α-SrCN2 [Pnma], holes; r2SCAN+SOC; thermoelectric power (TEP) at 900 K with doping of 1e+18 per cubic centimetre: 812 uV/K; thermoelectric power (TEP) at 900 K with doping of 1e+19 per cubic centimetre: 613 uV/K; thermoelectric power (TEP) at 900 K with doping of 1e+20 per cubic centimetre: 416 uV/K; thermoelectric power (TEP) at 900 K with doping of 1e+21 per cubic centimetre: 231 uV/K
orthorhombic GaIn3O6 [Cmc21, orthorhombic], n-type carriers; r2SCAN+SOC; thermoelectric power (TEP) at 900 K with doping of 1e+18 per cubic centimetre: -431 uV/K; thermoelectric power (TEP) at 900 K with doping of 1e+19 per cubic centimetre: -239 uV/K; thermoelectric power (TEP) at 900 K with doping of 1e+20 per cubic centimetre: -87 uV/K
tetragonal CsCuF4 [I4/mcm, tetragonal], n-type carriers; r2SCAN+SOC (remark: The electrons are so heavy that they may hop rather than move in bands, which the calculation assumes); thermoelectric power (TEP) at 900 K with doping of 1e+18 per cubic centimetre: -829 uV/K; thermoelectric power (TEP) at 900 K with doping of 1e+19 per cubic centimetre: -630 uV/K; thermoelectric power (TEP) at 900 K with doping of 1e+20 per cubic centimetre: -432 uV/K; thermoelectric power (TEP) at 900 K with doping of 1e+21 per cubic centimetre: -229 uV/K
monoclinic copper germanium selenide [Cc, monoclinic], n-type carriers; HSE06+SOC; thermoelectric power (TEP) at 900 K with doping of 1e+18 per cubic centimetre: -162 uV/K; thermoelectric power (TEP) at 900 K with doping of 1e+19 per cubic centimetre: -232 uV/K; thermoelectric power (TEP) at 900 K with doping of 1e+20 per cubic centimetre: -164 uV/K
Ca3P4 [Fdd2], electrons; HSE06+SOC; thermoelectric power (TEP) at 900 K with doping of 1e+18 per cubic centimetre: -690 uV/K; thermoelectric power (TEP) at 900 K with doping of 1e+19 per cubic centimetre: -492 uV/K; thermoelectric power (TEP) at 900 K with doping of 1e+20 per cubic centimetre: -296 uV/K; thermoelectric power (TEP) at 900 K with doping of 1e+21 per cubic centimetre: -117 uV/K
monoclinic BaMo2O9Te, n-type carriers; HSE06+SOC (remark: The electrons are so heavy that they may hop rather than move in bands, which the calculation assumes); thermoelectric power (TEP) at 900 K with doping of 1e+18 per cubic centimetre: -820 uV/K; thermoelectric power (TEP) at 900 K with doping of 1e+19 per cubic centimetre: -622 uV/K; thermoelectric power (TEP) at 900 K with doping of 1e+20 per cubic centimetre: -423 uV/K; thermoelectric power (TEP) at 900 K with doping of 1e+21 per cubic centimetre: -219 uV/K
rhombohedral Br6Na3Sm [R-3, rhombohedral], holes; HSE06; thermoelectric power (TEP) at 900 K with doping of 1e+18 per cubic centimetre: 853 uV/K; thermoelectric power (TEP) at 900 K with doping of 1e+19 per cubic centimetre: 655 uV/K; thermoelectric power (TEP) at 900 K with doping of 1e+20 per cubic centimetre: 457 uV/K; thermoelectric power (TEP) at 900 K with doping of 1e+21 per cubic centimetre: 260 uV/K
tetragonal AgIn2PSe2 [I-4m2, tetragonal], holes; HSE06+SOC; thermoelectric power (TEP) at 900 K with doping of 1e+18 per cubic centimetre: 522 uV/K; thermoelectric power (TEP) at 900 K with doping of 1e+19 per cubic centimetre: 499 uV/K; thermoelectric power (TEP) at 900 K with doping of 1e+20 per cubic centimetre: 310 uV/K; thermoelectric power (TEP) at 900 K with doping of 1e+21 per cubic centimetre: 147 uV/K
monoclinic C2H3KS3 [P21/c, monoclinic], holes; r2SCAN+SOC (remark: The holes are so heavy that they may hop rather than move in bands, which the calculation assumes); thermoelectric power (TEP) at 900 K with doping of 1e+18 per cubic centimetre: 797 uV/K; thermoelectric power (TEP) at 900 K with doping of 1e+19 per cubic centimetre: 599 uV/K; thermoelectric power (TEP) at 900 K with doping of 1e+20 per cubic centimetre: 400 uV/K; thermoelectric power (TEP) at 900 K with doping of 1e+21 per cubic centimetre: 199 uV/K
cubic AlIrTiZn [F-43m, cubic], n-type carriers; HSE06+SOC; thermoelectric power (TEP) at 900 K with doping of 1e+18 per cubic centimetre: 76 uV/K; thermoelectric power (TEP) at 900 K with doping of 1e+19 per cubic centimetre: -250 uV/K; thermoelectric power (TEP) at 900 K with doping of 1e+20 per cubic centimetre: -382 uV/K; thermoelectric power (TEP) at 900 K with doping of 1e+21 per cubic centimetre: -201 uV/K
PdSnSe3 [C2/m], holes; r2SCAN+SOC (remark: The undoped crystal's own electrons and holes change the coefficient by 10 μV/K or more up to 10¹⁹ per cm³ at 900 K, and the second set's often at heavier doping and lower temperature too. Those values hang on the gap, and on giving electrons and holes the same relaxation time. r2SCAN usually makes a gap too narrow); thermoelectric power (TEP) at 900 K with doping of 1e+18 per cubic centimetre: 123 uV/K; thermoelectric power (TEP) at 900 K with doping of 1e+19 per cubic centimetre: 430 uV/K; thermoelectric power (TEP) at 900 K with doping of 1e+20 per cubic centimetre: 251 uV/K; thermoelectric power (TEP) at 900 K with doping of 1e+21 per cubic centimetre: 105 uV/K
rhombohedral AlB6O18Sr6Y [R-3, rhombohedral], holes; r2SCAN+SOC (remark: The holes are so heavy that they may hop rather than move in bands, which the calculation assumes); thermoelectric power (TEP) at 900 K with doping of 1e+18 per cubic centimetre: 869 uV/K; thermoelectric power (TEP) at 900 K with doping of 1e+19 per cubic centimetre: 670 uV/K; thermoelectric power (TEP) at 900 K with doping of 1e+20 per cubic centimetre: 472 uV/K; thermoelectric power (TEP) at 900 K with doping of 1e+21 per cubic centimetre: 273 uV/K
monoclinic PtS4Sn [P2/m, monoclinic], n-type carriers; r2SCAN+SOC (remark: The undoped crystal's own electrons and holes change the coefficient by 10 μV/K or more up to 10¹⁸ per cm³ at 900 K, and the second set's often at heavier doping and lower temperature too. Those values hang on the gap, and on giving electrons and holes the same relaxation time. r2SCAN usually makes a gap too narrow. HSE06 gives these bands a gap of 1.82 eV); thermoelectric power (TEP) at 900 K with doping of 1e+18 per cubic centimetre: -724 uV/K; thermoelectric power (TEP) at 900 K with doping of 1e+19 per cubic centimetre: -546 uV/K; thermoelectric power (TEP) at 900 K with doping of 1e+20 per cubic centimetre: -351 uV/K; thermoelectric power (TEP) at 900 K with doping of 1e+21 per cubic centimetre: -171 uV/K
monoclinic P3Sr [C2/m, monoclinic], n-type carriers; r2SCAN+SOC (remark: The undoped crystal's own electrons and holes change the coefficient by 10 μV/K or more up to 10¹⁸ per cm³ at 600 K and up to 10¹⁹ at 900 K, and the second set's often at heavier doping and lower temperature too. Those values hang on the gap, and on giving electrons and holes the same relaxation time. r2SCAN usually makes a gap too narrow. HSE06 gives these bands a gap of 0.96 eV); thermoelectric power (TEP) at 900 K with doping of 1e+18 per cubic centimetre: -148 uV/K; thermoelectric power (TEP) at 900 K with doping of 1e+19 per cubic centimetre: -339 uV/K; thermoelectric power (TEP) at 900 K with doping of 1e+20 per cubic centimetre: -234 uV/K; thermoelectric power (TEP) at 900 K with doping of 1e+21 per cubic centimetre: -80 uV/K
tetragonal CaLa2N6Ta2 [I4/mmm, tetragonal], n-type carriers; HSE06+SOC; thermoelectric power (TEP) at 900 K with doping of 1e+18 per cubic centimetre: -427 uV/K; thermoelectric power (TEP) at 900 K with doping of 1e+19 per cubic centimetre: -390 uV/K; thermoelectric power (TEP) at 900 K with doping of 1e+20 per cubic centimetre: -214 uV/K; thermoelectric power (TEP) at 900 K with doping of 1e+21 per cubic centimetre: -79 uV/K
tetragonal BiFS2Sr [P4/nmm, tetragonal], n-type carriers; HSE06+SOC; thermoelectric power (TEP) at 900 K with doping of 1e+18 per cubic centimetre: -234 uV/K; thermoelectric power (TEP) at 900 K with doping of 1e+19 per cubic centimetre: -362 uV/K; thermoelectric power (TEP) at 900 K with doping of 1e+20 per cubic centimetre: -184 uV/K; thermoelectric power (TEP) at 900 K with doping of 1e+21 per cubic centimetre: -54 uV/K
tetragonal MgTe2Zn [P-4m2, tetragonal], n-type carriers; r2SCAN+SOC; thermoelectric power (TEP) at 900 K with doping of 1e+18 per cubic centimetre: -479 uV/K; thermoelectric power (TEP) at 900 K with doping of 1e+19 per cubic centimetre: -294 uV/K; thermoelectric power (TEP) at 900 K with doping of 1e+20 per cubic centimetre: -159 uV/K
antifluorite magnesium germanide, n-type carriers; r2SCAN+SOC (remark: The undoped crystal's own electrons and holes change the coefficient by 10 μV/K or more up to 10¹⁹ per cm³ at 600 K and up to 10¹⁹ at 900 K, and the second set's often at heavier doping and lower temperature too. Those values hang on the gap, and on giving electrons and holes the same relaxation time. r2SCAN usually makes a gap too narrow. HSE06 gives these bands a gap of 0.44 eV); thermoelectric power (TEP) at 900 K with doping of 1e+18 per cubic centimetre: -60 uV/K; thermoelectric power (TEP) at 900 K with doping of 1e+19 per cubic centimetre: -186 uV/K; thermoelectric power (TEP) at 900 K with doping of 1e+20 per cubic centimetre: -204 uV/K; thermoelectric power (TEP) at 900 K with doping of 1e+21 per cubic centimetre: -92 uV/K
B1 rubidium chloride, n-type carriers; HSE06+SOC; thermoelectric power (TEP) at 900 K with doping of 1e+18 per cubic centimetre: -527 uV/K; thermoelectric power (TEP) at 900 K with doping of 1e+19 per cubic centimetre: -331 uV/K; thermoelectric power (TEP) at 900 K with doping of 1e+20 per cubic centimetre: -150 uV/K
Bi2Sn4Se7 [C2/m], electrons; HSE06+SOC; thermoelectric power (TEP) at 900 K with doping of 1e+18 per cubic centimetre: -43 uV/K; thermoelectric power (TEP) at 900 K with doping of 1e+19 per cubic centimetre: -45 uV/K; thermoelectric power (TEP) at 900 K with doping of 1e+20 per cubic centimetre: -61 uV/K; thermoelectric power (TEP) at 900 K with doping of 1e+21 per cubic centimetre: -58 uV/K
calcium-ferrite-type CaGa2O4, holes; r2SCAN+SOC; thermoelectric power (TEP) at 900 K with doping of 1e+18 per cubic centimetre: 883 uV/K; thermoelectric power (TEP) at 900 K with doping of 1e+19 per cubic centimetre: 685 uV/K; thermoelectric power (TEP) at 900 K with doping of 1e+20 per cubic centimetre: 487 uV/K; thermoelectric power (TEP) at 900 K with doping of 1e+21 per cubic centimetre: 291 uV/K
BaPb [Cmcm], electrons; r2SCAN+SOC (remark: The undoped crystal's own electrons and holes change the coefficient by 10 μV/K or more up to 10²¹ per cm³ at 300 K, up to 10²¹ at 600 K and up to 10²¹ at 900 K, and the second set's often at heavier doping and lower temperature too. Those values hang on the overlap, and on giving electrons and holes the same relaxation time. r2SCAN can close a real gap. HSE06 gives these bands no gap); thermoelectric power (TEP) at 900 K with doping of 1e+18 per cubic centimetre: -23 uV/K; thermoelectric power (TEP) at 900 K with doping of 1e+19 per cubic centimetre: -23 uV/K; thermoelectric power (TEP) at 900 K with doping of 1e+20 per cubic centimetre: -24 uV/K; thermoelectric power (TEP) at 900 K with doping of 1e+21 per cubic centimetre: -35 uV/K
CsGa7 [R-3m], holes; r2SCAN+SOC (remark: The undoped crystal's own electrons and holes change the coefficient by 10 μV/K or more up to 10²⁰ per cm³ at 300 K, up to 10²⁰ at 600 K and up to 10²⁰ at 900 K, and the second set's often at heavier doping and lower temperature too. Those values, of which some even have their sign reversed, hang on the overlap, and on giving electrons and holes the same relaxation time. r2SCAN can close a real gap. HSE06 gives these bands no gap); thermoelectric power (TEP) at 900 K with doping of 1e+18 per cubic centimetre: -49 uV/K; thermoelectric power (TEP) at 900 K with doping of 1e+19 per cubic centimetre: -49 uV/K; thermoelectric power (TEP) at 900 K with doping of 1e+20 per cubic centimetre: -49 uV/K; thermoelectric power (TEP) at 900 K with doping of 1e+21 per cubic centimetre: 1 uV/K
orthorhombic IO5Rb3 [Cmcm, orthorhombic], holes; r2SCAN+SOC (remark: The holes are so heavy that they may hop rather than move in bands, which the calculation assumes); thermoelectric power (TEP) at 900 K with doping of 1e+18 per cubic centimetre: 839 uV/K; thermoelectric power (TEP) at 900 K with doping of 1e+19 per cubic centimetre: 641 uV/K; thermoelectric power (TEP) at 900 K with doping of 1e+20 per cubic centimetre: 442 uV/K; thermoelectric power (TEP) at 900 K with doping of 1e+21 per cubic centimetre: 242 uV/K